Calculated properties

Task: estimate the GGA-PBEsol result for Sr3Ge2N2 (P21/m).
Answer: calculated band gap 0.00 eV

Q: What does r2SCAN+rVV10 give for HoYCl6 (F222, #22) (remark: 4f levels left out)?
A: The calculated band gap is 5.13 eV.

Task: estimate the GGA-PBE result for In2ScN3 (P-3m1) (on the lattice of In2AlN3).
Answer: calculated band gap 1.46 eV

Q: What does r²SCAN give for Ta2RuCu (I4/mmm)?
A: The calculated band gap is 0.00 eV.